According to HSE06, Al2 Bi1 La1 O6 [Imm2] has a calculated bandgap of 4.70 eV.

At the r2SCAN level, the (110) surface of Ag4(SO4)Te [P213] shows an E_surf of 0.47 J/m².